Simulation summary

Q: What does r2SCAN shifted to the HSE06 gap give for CsYSe$_3$O$_8$ (P$\bar{1}$)?
A: The refractive index at 589 nm (at 54° from a) is 1.81, the refractive index at 589 nm (at 24° from c) is 1.84 and the refractive index at 589 nm (at 28° from b) is 1.94.